Compound; Space group; Functional; Result
Sc₄Ni₂In₅; #10; r2SCAN; stiffness coefficient c46 1.3 GPa
BaLa₄Te₅; #12; r2SCAN+rVV10; stiffness coefficient c46 -20.1 GPa
Y₄SiTe₃; #65; r2SCAN+rVV10; "stiffness coefficient c11 115 GPa; stiffness coefficient c12 22.5 GPa; stiffness coefficient c13 62.1 GPa; stiffness coefficient c22 155 GPa; stiffness coefficient c23 20.1 GPa; stiffness coefficient c33 119 GPa"
LiRhSn4; I4/mcm; r2SCAN; "stiffness coefficient c11 153 GPa; stiffness coefficient c12 33.9 GPa; stiffness coefficient c13 31.4 GPa; stiffness coefficient c33 141 GPa; stiffness coefficient c44 38.2 GPa; stiffness coefficient c66 53.0 GPa"
Bi₃B₆O₁₄; #1; r2SCAN; "stiffness coefficient c11 188 GPa; stiffness coefficient c12 41.5 GPa; stiffness coefficient c13 24.5 GPa; stiffness coefficient c22 126 GPa; stiffness coefficient c23 38.8 GPa; stiffness coefficient c33 152 GPa"
NbGa₂; #62; r2SCAN; "stiffness coefficient c11 282 GPa; stiffness coefficient c12 121 GPa; stiffness coefficient c13 69.6 GPa; stiffness coefficient c22 248 GPa; stiffness coefficient c23 76.6 GPa; stiffness coefficient c33 234 GPa"
La₃AuC; #12; r2SCAN; stiffness coefficient c46 3.7 GPa
ScFeCo₄; #216; r2SCAN; "stiffness coefficient c11 200 GPa; stiffness coefficient c12 150 GPa; stiffness coefficient c44 71.1 GPa"
BaSrMo₂O₈; #119; r2SCAN; "stiffness coefficient c11 112 GPa; stiffness coefficient c12 20.5 GPa; stiffness coefficient c13 35.5 GPa; stiffness coefficient c33 143 GPa; stiffness coefficient c44 17.9 GPa; stiffness coefficient c66 2.2 GPa"
BaCu₂F₈; #5; r2SCAN; "stiffness coefficient c11 66.3 GPa; stiffness coefficient c12 15.1 GPa; stiffness coefficient c13 28.4 GPa; stiffness coefficient c22 42.3 GPa; stiffness coefficient c23 25.3 GPa; stiffness coefficient c33 48.1 GPa"
SrAg4Si2; Cmmm; r2SCAN; "stiffness coefficient c44 51.2 GPa; stiffness coefficient c55 27.7 GPa; stiffness coefficient c66 45.8 GPa"
Fe₂HfSnO₆; #1; r2SCAN+U; "stiffness coefficient c45 2.5 GPa; stiffness coefficient c46 -1.8 GPa; stiffness coefficient c56 -3.7 GPa"
TlGdS₂; #166; r2SCAN+rVV10; "stiffness coefficient c11 93.2 GPa; stiffness coefficient c12 27.0 GPa; stiffness coefficient c13 33.5 GPa; stiffness coefficient c33 86.1 GPa; stiffness coefficient c44 29.8 GPa; stiffness coefficient c14 11.5 GPa"
HfGeF₆; #225; r2SCAN; "stiffness coefficient c11 139 GPa; stiffness coefficient c12 28.0 GPa; stiffness coefficient c44 6.2 GPa"
Ba₂SrIn₃; #65; r2SCAN; "stiffness coefficient c44 24.2 GPa; stiffness coefficient c55 24.8 GPa"
CaPdZn₂; #63; r2SCAN; "stiffness coefficient c44 19.1 GPa; stiffness coefficient c55 28.3 GPa; stiffness coefficient c66 19.2 GPa"